Simulation summary

1. WTeO6 (Fm-3m): r2SCAN meta-GGA unit cell volume (32 atoms) 430.1 Å³, volume per atom 13.44 Å³
2. CaIrIn2 (Pnma): r2SCAN meta-GGA unit cell volume 717.8 Å³, number of formula units Z 8
3. W2Mo3 (I4/mmm): HSE06 hybrid DFT unit cell volume (10 atoms) 155.7 Å³
4. K3NaSe2O6 (P-3): SevenNet-0 (machine-learned potential) unit cell volume (12 atoms) 220.2 Å³
5. Ra2AuO3 (Immm): r2SCAN+SOC unit cell volume 237.8 Å³, number of atoms in the cell 12
6. h-boron nitride: r2SCAN+rVV10 unit cell volume (4 atoms) 35.39 Å³, volume per atom 8.848 Å³
7. Ca2MgWO6 (P21/c): HSE06 hybrid DFT unit cell volume (20 atoms) 231.4 Å³, volume per atom 11.57 Å³
8. CaCdV2O7 (C2): r2SCAN+D3(BJ) unit cell volume 312.5 Å³, number of formula units Z 2, volume per atom 14.20 Å³